compound	space group	system	observed	functional	result
FeCeGe3	I4mm	-1% uniaxial deformation along [001]	-	DFT (r2SCAN)	minimum optical phonon frequency ω_min at the Γ point (imaginary modes negative) 102.9 cm^-1
hexagonal Ga2S3	P61	electrons	-	r²SCAN + spin-orbit coupling	maximum PF/τ at 300 K 7.9 ×10¹⁰ W/(m K² s); maximum PF/τ at 600 K 19 ×10¹⁰ W/(m K² s); maximum PF/τ at 900 K 29 ×10¹⁰ W/(m K² s)
NdBa2SbO6	R-3	-	-	DFT (r2SCAN)	antimony electric field gradient (Vzz) 0.191 ×10²¹ V/m²; EFG asymmetry parameter η at the Sb site 0.00
zinc blende silicon carbide	-	sheared by +0.75% between the [110] and [001] axes	unstrained SiC (3C, F-43m): electronic permittivity = 6.5; unstrained SiC (β, F-43m): refractive index = 2.63 (at 589 nm)	DFT (r2SCAN)	minimum optical phonon frequency ω_min at the Γ point (imaginary modes negative) 793.9 cm^-1; average ε∞ 6.522; polarization-averaged long-wavelength refractive index 2.554
Sc2Cu2Ge4O13	P21/m	-	-	r²SCAN+U	mean-field estimate of the ordering temperature 55 K; TCW -53 K; magnon bandwidth W 19 meV; maximum spin-wave velocity 6.6 km/s
ZnGaAlS4	I-4	-	-	DFT (r2SCAN)	optical dielectric constant 5.10; vibrational part of the static dielectric constant 2.87; real part of the refractive index 2.26; double refraction 0.024; sub-bandgap reflectance 0.149; αe 20.2 Å³ per formula unit
zinc blende gallium phosphide	F-43m	(N_P + Mg_Ga) complex	-	DFT (r2SCAN)	minimum computed energy of the pair at 4.52 Å relative to the pair at its shortest separation (total charge -1) 0.83 eV
Ga2Ni2Zr	P4/nmm	-	-	DFT (r2SCAN)	L* value 74; CIELAB a* (+ red, − green) 3; b* 7; metric chroma C*ab 7